Calculated properties

Task: estimate the r2SCAN meta-GGA result for ZrSe (space group No. 194).
Answer: volume 20.0 Å³ per atom